Simulation summary

According to PBEsol, CsHO (Cmc21) (remark: doubtful: it relaxed to a cell whose proportions differ from the given one's by over 8%) has an average volume per atom of 17.5 A^3/atom. According to r2SCAN, F8 Os1 Rb2 (Imm2, orthorhombic) has an average volume per atom of 16.8 A^3/atom. At the LDA level, Pd2 Ti1 (Immm, orthorhombic) (remark: doubtful: it relaxed to a cell whose proportions differ from the given one's by over 8%) shows an average volume per atom of 14.4 A^3/atom. According to r2SCAN, CmP5 (P2_1/m, monoclinic) has an average volume per atom of 21.0 A^3/atom.